{"compound": "W2Co3Ni3", "space_group": "R32", "system": "(10-10) surface, 9.7 Å film", "method": "WC", "density of states within about 0.2 eV of the Fermi level [states/eV per atom]": 1.021}
{"compound": "lanthanum iridium tin arsenide (La2Ir4SnAs3)", "space_group": "#115", "system": "193Ir Mössbauer resonance", "method": "DFT-r2SCAN", "mean isomer shift against Ir metal [mm/s]": -0.57}
{"compound": "MnTiVSe4", "space_group": "Cm", "method": "DFT-r2SCAN", "distance to the next valence band of its spin [eV]": 0.07}
{"compound": "CoAuSn2 intermetallic", "space_group": "#164", "method": "DFT-PBEsol", "formation energy [eV per atom]": -0.18}
{"compound": "AgAlCOCl4", "space_group": "P-1", "method": "DFT (LDA)", "formation energy [eV per atom]": -1.12}
{"compound": "Al3P2As", "space_group": "#21", "method": "HISS", "calculated smallest direct gap [eV]": 2.493}
{"compound": "CdBeSi2P4", "space_group": "#82", "system": "silicon-on-beryllium antisite", "method": "r2SCAN with HSE06 band edges", "remark": "further charges may be stable", "unpaired electrons (charge +2)": 0.00, "unpaired electrons (charge +1)": 1, "unpaired electrons (charge 0)": 0.00}
{"compound": "LaRhPdSbAs", "space_group": "P4/nmm", "system": "-1.5% biaxial strain in the (001) plane", "method": "OFR2", "remark": "doubtful", "density of states within about 0.2 eV of the Fermi level [states/eV per atom]": 0.430}
{"compound": "calcium mercury zinc telluride (Ca3HgZn2Te6)", "space_group": "#156", "method": "PET-OMat-S+D3(BJ) (machine-learned potential)", "remark": "without LO-TO splitting", "highest zone-center phonon frequency [cm⁻¹]": 240}
{"compound": "Ba2SBr2", "space_group": "#166", "system": "constrained to the Pb2SBr2 lattice", "method": "rev-vdW-DF2", "calculated smallest direct gap [eV]": 2.895}
{"compound": "P63/mmc Ti2AlN(0001) on P-6m2 WC(10-10), fit 4", "method": "r2SCAN+rVV10", "work of separation [J/m²]": 6.72, "shortest distance across [Å]": 1.98, "contact potential [eV]": -0.527}
{"compound": "La3Al2Si2", "space_group": "Immm", "method": "DFT-r2SCAN", "shear modulus [GPa]": 47.0, "Young's modulus [GPa]": 115, "Poisson ratio": 0.22, "density [g/cm³]": 4.84, "hydrostatic bulk modulus [GPa]": 67.5, "universal anisotropy index": 0.34}
{"compound": "Mg6CuAg", "space_group": "I4/mmm", "method": "DFT-r2SCAN", "bulk modulus [GPa]": 49}
{"compound": "tetragonal ZnSnAs2(110) with a tetragonal AlGaAs2(100) [zincblende (110)] overlayer", "method": "r2SCAN+rVV10 with HSE06 band edges", "remark": "not checked against measurements", "valence offset (film less substrate) [eV]": -0.42, "conduction offset (film less substrate) [eV]": 0.68}
{"compound": "scandium zirconium indium carbide (ScZr2InC)", "space_group": "#123", "method": "DFT-r2SCAN", "states at the Fermi level [per eV per atom]": 0.46}
{"compound": "Ti4NiPd intermetallic", "space_group": "#123", "method": "DFT-PBEsol", "lowest optical phonon at the zone centre (negative if imaginary) [cm⁻¹]": 111.1}